Computed values

crystal, symmetry, functional, result
RbClF, I4/mmm, PBEsol, volume of the unit cell 290.8 Å³; number of formula units Z 4; volume per atom 24.23 Å³
RuPt, Pm-3m, rev-vdW-DF2, conventional cell volume (Z = 1) 30.01 Å³; volume per atom 15.00 Å³
scheelite-type CaSeO4, -, r2SCAN, cell volume V (24 atoms) 298.9 Å³
Ba3CuIrO6, C2/c, r2SCAN, unit cell volume 689.9 Å³; number of formula units Z 4
Ga2PAs, P3m1, r2SCAN+SOC, cell volume 257.6 Å³; number of atoms in the cell 12
PbSi2Ge3, F222, PET-MAD-S 1.6 (machine-learned potential), volume of the unit cell (24 atoms) 589.5 Å³
ThOS, P4/nmm, r2SCAN, unit cell volume (Z = 2) 107.1 Å³; volume per atom 17.85 Å³
YTaO4, P-4m2, PBE, unit cell volume 70.05 Å³; number of atoms in the cell 6
alpha-Ga2O3, R-3c, MACE-MPA-0+D3(BJ) (machine-learned potential), "cell volume (hexagonal axes, 30 atoms) 293.6 Å³; volume per atom 9.785 Å³"
BaAg2TiSe4, Ama2, r2SCAN, conventional cell volume 902.7 Å³; number of atoms in the cell 32
Sn8MoO12(SO4)7, C2, r2SCANh, conventional cell volume 1506 Å³; number of formula units Z 2
InAlP2, P-4m2, PBEsol, volume of the conventional unit cell (4 atoms) 91.00 Å³
GaSbNP, P3m1, HISS, cell volume V (8 atoms) 148.0 Å³; volume per atom 18.50 Å³
Ga3AlPAs3, Pmm2, LDA, cell volume V 173.9 Å³; number of formula units Z 1; volume per atom 21.74 Å³
Si, P43212, Tersoff (force field), volume of the unit cell 229.6 Å³; number of atoms in the cell 12; volume per atom 19.13 Å³
MgPt2Si, I4/mmm, SCAN+rVV10, unit cell volume (8 atoms) 111.9 Å³
Sn5Zn3O8, P4mm, rev-vdW-DF2, unit-cell volume (16 atoms) 276.5 Å³
alpha-Cd3As2, I41/acd, AM05, unit-cell volume (Z = 32) 4067 Å³
InB3Sb2As2, Amm2, HISS, cell volume 305.0 Å³; number of atoms in the cell 16; volume per atom 19.07 Å³
Fe2NBr3, Immm, r2SCAN+U+rVV10, unit-cell volume (24 atoms) 592.1 Å³; volume per atom 24.67 Å³
Cs2FeCl4, I4/mmm, PBEsol, conventional cell volume 409.6 Å³; number of atoms in the cell 14; volume per atom 29.25 Å³
Rh2Si, Pnma, PBE, unit cell volume (Z = 4) 160.9 Å³
2H-NbSe2, -, LDA, unit-cell volume (Z = 2) 125.3 Å³
Zn2AlO2N, Cmc21, r2SCAN+rVV10, unit-cell volume (24 atoms) 269.0 Å³
InTi3N5, P-1, r2SCAN, unit cell volume (36 atoms) 410.4 Å³
Ge4S3Se5, C2, PET-OMat-S (machine-learned potential), unit cell volume 681.1 Å³; number of formula units Z 2; volume per atom 28.38 Å³
MnCr3Pt12, Im-3m, PBEsol, unit cell volume (32 atoms) 461.2 Å³
La3Tl3S3TeSe2, Cm, HSE06, unit cell volume (Z = 2) 768.2 Å³; volume per atom 32.01 Å³
α-CuInSe2, -, PBE0-1/3, volume of the conventional unit cell 395.3 Å³; number of atoms in the cell 16
Cd2SSe, P4/mmm, revPBE, unit cell volume (4 atoms) 91.84 Å³
TiBi, P213, r2SCAN, unit cell volume (Z = 4) 172.4 Å³
MgBePb2P4, I-4, r2SCAN, conventional cell volume 376.7 Å³; number of atoms in the cell 16